{"formula": "Al2Ga2Fe2Ba3O12", "sg": "P21, No. 4", "xc": "HSE06", "size of the largest magnetic moment inside any iron atomic sphere [μ_B]": 3.80, "size of the largest magnetic moment inside any oxygen atomic sphere [μ_B]": 0.16}
{"formula": "BaMoO4", "sg": "P21/m", "case": "Co on Mo's site", "xc": "r2SCAN with HSE06 band edges", "0–0 transition energy for electron capture starting from charge state 0 [eV]": 3.04, "E_rel (e⁻ capture at q = 0) [eV]": 0.79, "average phonon energy for electron capture in charge state 0 [meV]": 64, "classical electron capture barrier for charge state 0 [eV]": 1.61, "luminescence peak if a centre of charge 0 captures an electron radiatively [eV]": 2.25, "photoluminescence linewidth at 300 K for recombination of a conduction-band electron with the defect in charge state 0 [eV]": 0.58}
{"formula": "HfAlGe", "sg": "Cmcm", "case": "+1.5% biaxial strain in the (001) plane", "xc": "PBEsol", "volume [Å³ per atom]": 17.8}
{"formula": "Be3ZnRbF9", "sg": "P-6c2, No. 188", "case": "native beryllium interstitial", "xc": "HSE06", "remark": "further charges may be stable", "(+1/+2) defect level above the top of the valence band [eV]": 5.71, "(+1/+2) defect level below the bottom of the conduction band [eV]": 3.10, "(0/+1) defect level above the top of the valence band [eV]": 8.63, "(0/+1) defect level below the bottom of the conduction band [eV]": 0.17}
{"formula": "CsScP2SeS6", "sg": "C2", "xc": "r2SCAN+rVV10", "convex hull distance ΔE_hull [meV/atom]": 0.0, "cohesive energy Ec [eV/atom]": 4.01, "density ρ [g/cc]": 2.92}
{"formula": "MgNb2Al4", "sg": "I4/mmm", "xc": "r²SCAN", "shear modulus G [GPa]": 49, "Young modulus [GPa]": 127}
{"formula": "Ca2MnInO5", "sg": "P21", "xc": "r2SCAN+U", "mean atoms-in-molecules (AIM) charge on Ca [e]": 1.58, "mean atoms-in-molecules (AIM) charge on Mn [e]": 1.73, "mean atoms-in-molecules (AIM) charge on In [e]": 1.89, "mean atoms-in-molecules (AIM) charge on O [e]": -1.36}
{"formula": "Sn2Pd8Mg", "sg": "Immm, No. 71", "xc": "r²SCAN", "mean atoms-in-molecules (AIM) charge on Mg [e]": 1.61, "mean atoms-in-molecules (AIM) charge on Pd [e]": -0.41, "mean atoms-in-molecules (AIM) charge on Sn [e]": 0.84}
{"formula": "Ba5Cd2Sb4O2", "sg": "C2/m", "case": "electrons", "xc": "r2SCAN + SOC", "remark": "The undoped crystal's own electrons and holes change the coefficient by 10 μV/K or more up to 10¹⁸ per cm³ at 300 K, up to 10¹⁹ at 600 K and up to 10²⁰ at 900 K, and the second set's often at heavier doping and lower temperature too. Those values hang on the gap, and on giving electrons and holes the same relaxation time. r2SCAN usually makes a gap too narrow. HSE06 gives these bands a gap of 0.37 eV", "thermopower at 600 K for a doping level of 1e+18 cm⁻³ [μV/K]": -86, "thermopower at 600 K for a doping level of 1e+19 cm⁻³ [μV/K]": -159, "thermopower at 600 K for a doping level of 1e+20 cm⁻³ [μV/K]": -142}
{"formula": "YGe3", "sg": "Cmcm", "xc": "r²SCAN", "square root of the per-axis mean-square displacement (MSD) of Y at 0 K [angstrom]": 0.037, "square root of the per-axis mean-square displacement (MSD) of Ge at 0 K [angstrom]": 0.044}
{"formula": "FeV2", "sg": "I4/mmm, No. 139", "xc": "r²SCAN", "formation energy [eV/atom]": -0.09}
{"formula": "Ni2CsAs2", "sg": "C2/m, No. 12", "xc": "r2SCAN+rVV10", "bulk modulus K [GPa]": 46}